DFT results

Ba2Mg2As2O (space group P6_3/mmc, No. 194)
functional: hybrid DFT (HSE06)
calculated band-gap energy: 1.7 eV

Ho3TaO7 (space group C2221)
functional: DFT (r2SCAN)
remark: signs depend on the cell's orientation
optical-phonon contribution to the Pockels tensor element r41: 0.67 pm/V
optical-phonon contribution to the Pockels tensor element r63: -0.56 pm/V
optical-phonon contribution to the Pockels tensor element r52: 0.02 pm/V